r²SCAN+rVV10 run on Y3Ag3TiSe8 [R-3m, no. 166] finished: average QTAIM atomic volume of Ag = 19.4 Å3, average QTAIM atomic volume of Y = 15.1 Å3, average QTAIM atomic volume of Ti = 10.1 Å3, average QTAIM atomic volume of Se = 31.6 Å3
r2SCAN run on Ni2Cu5Zn5 [C2/m, no. 12] finished: V_zz(Ni) = 1.60 ×10²¹ V/m², EFG asymmetry parameter η at the Ni site = 0.42, Ni quadrupolar coupling constant C_Q (absolute value) = 6.29 MHz, highest NQR transition frequency for Ni = 3.23 MHz
r2SCAN run on La4RhCu [P21/m, no. 11] finished: slope of ln(magnetic moment) vs. ln(volume) = 5.15, bulk modulus = 34.5 GPa
r²SCAN+rVV10 run on monolayer WSSe (Se side down) on Pd(110) finished: unrelaxed work of adhesion = 1.388 J/m2, interlayer distance = 2.313 Å, work function Φ of the contact = 4.821 eV
r2SCAN run on Cd3Hg2Se3TeS [Cm, no. 8] finished: ΔH_f = -0.50 eV/atom
HSE06+BSE run on SiH3F [P21/c, no. 14], shear strain of +2.25% between the [001] and [010] directions finished: binding energy E_b of the lowest-energy direct exciton = 2.455 eV, lowest bright exciton energy = 5.285 eV, refractive index n at 589 nm with electron-hole interaction = 1.596
r2SCAN run on USnO [P4/nmm, no. 129] finished: Sn 5p orbital occupancy per atom = 2.6, Sn 5p-band center vs. E_F (occupied states) = -2.58 eV, O 2p orbital occupancy per atom = 4.6, O 2p-band center vs. E_F (occupied states) = -6.08 eV
r²SCAN+U and HSE06 run on β′-LiNiPO4 finished: largest ω_LO among the polar modes = 1187 cm⁻¹
r2SCAN run on VMnCoGa (110) surface [F-43m, no. 216] finished: electron work function = 4.56 eV
r2SCAN run on LaGaGe2 [P-3m1, no. 164] finished: N_5d(E_F) of La in states/(eV·La atom) = 0.48, N_4f(E_F) of La in states/(eV·La atom) = 0.17, N_4s(E_F) of Ga in states/(eV·Ga atom) = 0.28, N_4p(E_F) of Ga in states/(eV·Ga atom) = 0.30, N_4s(E_F) of Ge in states/(eV·Ge atom) = 0.091, N_4p(E_F) of Ge in states/(eV·Ge atom) = 0.30
r2SCAN run on Zr3Co2Ga3 [Cmcm, no. 63] finished: shortest Co–Ga bond length = 2.36 Å, shortest Zr–Co bond length = 2.74 Å
PBEsol run on MgInGa4O8 [F-43m] finished: highest phonon frequency at q = 0 for the cell used in the calculation = 631.0 cm⁻¹, enthalpy of mixing ΔH_mix from the F-43m end members MgGa5O8 and MgIn5O8 = -3.278 meV atom⁻¹, Poisson's ratio (Voigt–Reuss–Hill average) = 0.343, aggregate compressional wave velocity V_P = 6.528 km/s, transverse sound velocity v_t of the polycrystalline aggregate = 3.195 km/s, Debye temperature Θ_D from the average sound velocity = 477.4 K
r²SCAN+U run on AgCo(SO4)2 [C2/m, no. 12] (remark: has imaginary modes; may be too low, without LO-TO splitting) finished: highest lattice vibrational frequency = 1208 cm⁻¹
r2SCAN run on CuNiFe2Cr8S16 [R3m, no. 160] finished: depth of the other spin channel's band edge below the valence band maximum = 0.12 eV, onset of opposite-spin states above the bottom of the conduction band = 0.66 eV
r²SCAN and r²SCAN+rVV10 run on LiBrO4·3H2O [P63mc] finished: largest ω_LO among the polar modes = 3714 cm⁻¹
HSE06+D3 run on PdSiTe2 [I-42d, no. 122] finished: volume = 25.8 Å^3/atom
r2SCAN run on ThBe13 [Fm-3c] finished: average net Bader charge per Th atom = 1.53 e, average net Bader charge per Be atom = -0.12 e
r2SCAN run on CoIr6Zn [C2/m, no. 12] finished: B_0 = 311 GPa
r²SCAN+rVV10 run on ScSe5 [Cmcm, no. 63] (remark: has imaginary modes; without LO-TO splitting) finished: highest Γ-point phonon frequency = 324 cm⁻¹
the Boltzmann equation for a metal (on r²SCAN's electron-phonon coupling, with PBEsol's spin-orbit correction) run on Hf2ZrC2 [R-3m, no. 166] finished: electronic mean free path ℓ at room temperature from r²SCAN, with any spin–orbit coupling correction included = 7.2 nm, phonon contribution to the electrical resistivity at room temperature = 28.10 uOhm cm, 300 K resistivity of 8-nm-wide square nanowires from r2SCAN, corrected for spin-orbit interaction where applicable = 42.0 uOhm cm, r2SCAN Drude scattering time τ of electrons at room temperature, including any SOC correction = 13.9 fs, resistivity anisotropy ρ_max/ρ_min (r2SCAN, with any spin-orbit correction) = 1.49, r2SCAN electron-phonon resistivity at room temperature in the lowest-resistivity direction, including any SOC correction = 25.03 uOhm cm
r²SCAN+U run on Na3Fe5O9 [C2/c, no. 15] finished: ΔE to next VB (same spin) = 0.12 eV
r2SCAN run on YNi5Al2 [I4/mmm, no. 139] finished: volume = 12.9 Å^3/atom
HSE06 run on CaMgHgPb [F-43m] finished: calculated band gap including spin-orbit coupling = 0.00 eV
r2SCAN run on Lu0.2Sc1.8Si2O7 [C2/m, no. 12], random substitutional alloy finished: avg. NN spacing (Lu–O) = 2.21 Å, avg. NN spacing (Sc–O) = 2.13 Å